First-principles data

SrLaMgTaO6 (Pc) / r2SCAN meta-GGA / net magnetic moment 0.00 μB per formula unit
HfVSe4 (P2/m) / r2SCAN meta-GGA / magnetic moment 1.16 μB per formula unit
RuSF (P3m1) / LDA (VWN) / magnetic moment 0.00 μB per formula unit
Mn4Pd4Pt5 (I4/m) / vdW-DF (remark: other calculations of this phase find no net moment) / net moment per formula unit 17.50 μB
BaHg2Sn2 (I4/mmm) / GGA-PBEsol / magnetic moment 0.00 μB/formula unit
Sc3AsSe6 (C2/c) / r2SCAN+rVV10 / magnetic moment 0.00 μB per formula unit
Sr3CdMn4O8 (Pmmm) / r2SCAN meta-GGA (remark: another spin order may be lower) / net moment 16.26 μB/formula unit
tetragonal Ruddlesden-Popper Sr3Hf2O7 (I4/mmm) / r2SCAN meta-GGA / total magnetic moment 0.00 μB per formula unit
Ti2Ga (P63/mmc) / revTPSS / magnetic moment 0.00 μB/formula unit
CsNa4LaO4 (P-3m1) / r2SCAN meta-GGA / total spin moment per formula unit 0.00 μB
V2Si2O7 (Fd-3m) / r2SCAN meta-GGA / magnetic moment 4.00 μB/formula unit
Zr6MoBi2 (P-62m) / r2SCAN meta-GGA / total magnetic moment per formula unit 0.00 μB
PtAu2I2Cl2 (P-1) / r2SCAN+rVV10 / magnetic moment 0.00 μB/formula unit
TlCdO2Cl (C2/m) / HSE06 hybrid DFT / net moment 0.00 μB/formula unit
rubidium metaphosphate (RbPO3) (P21) / GGA-PBE / magnetic moment per formula unit 0.00 μB
WNi4Pt3 (C2/m) / r2SCAN meta-GGA / net magnetic moment 0.00 μB per formula unit